When CmSi2 (space group I41/amd) is calculated with r²SCAN, the Cm 6d orbital occupancy per atom is 2.5, the band center ε_6d − EF of occupied Cm states is -3.35 eV, the Cm 5f orbital occupancy per atom is 7.2, the band center ε_5f − EF of occupied Cm states is -3.55 eV, the occupation n_3p per Si atom is 2.7 and the Si 3p-band center vs. EF (occupied states) is -4.29 eV.

When BaCF (space group C2/m, monoclinic) is calculated with r²SCAN, the a-axis hole mass mh,a is 6.0 m_e and the hole effective mass along [010] is 16 m_e.

When NdCo4B4 (space group P42/n) is calculated with r²SCAN, the nearest-neighbour B–B distance is 1.79 Å, the closest Co–B contact distance is 1.98 Å and the closest Nd–B contact distance is 2.80 Å.

When Sr2NiRhO6 (space group I4/m) is calculated with r2SCAN+U and PBEsol+U, the frequency of the strongest IR mode is 602 cm⁻¹, the IR intensity of the most intense mode is 4035 km/mol, the ΣI_IR is 10937 km/mol and the maximum polar LO phonon wavenumber is 656 cm⁻¹.

We ran r²SCAN on Au and Si on each other's sites in Ni3AuSi6 (space group R-3m) (charge: 0) and found that its antisite pair formation energy (nearby sites) is 1.44 eV.

When SrGa2S4 (space group Fddd) is calculated with SCAN, the formation energy from the elements is -1.34 eV per atom.

When Eu3WO6(BO3) (space group P6_3, hexagonal) is calculated with HSE06, the calculated direct band gap is 3.25 eV.

When FeF3·9H2O (space group R3, rhombohedral) is calculated with r2SCAN+U+rVV10, the energy above the convex hull is 7 meV/atom and the density ρ is 1.67 g/cc.

We ran r²SCAN on Mo2AlN (space group P63/mmc) (on the lattice of Mo2CrN) and found that its electronic DOS in a window of about ±0.2 eV centered on the Fermi energy is 0.686 states/eV per atom.

When Sr2Mg3Au6 (space group R-3c, rhombohedral) is calculated with r²SCAN, the calculated band gap with SOC is 0.00 eV.

We ran PBEsol on Ruddlesden–Popper Sr4Ti3O10 (strained +4.5% in shear between [110] and [001]) and found that its E_strained − E_unstrained is 6.834 meV/atom and its shearing stress is 3.895 GPa.

When C16H12BrFO2S (space group P-1, triclinic) is calculated with r2SCAN+rVV10, the energy above the convex hull is 252 meV/atom, the cohesive energy per atom is 5.06 eV per atom and the density ρ is 1.73 g/cc.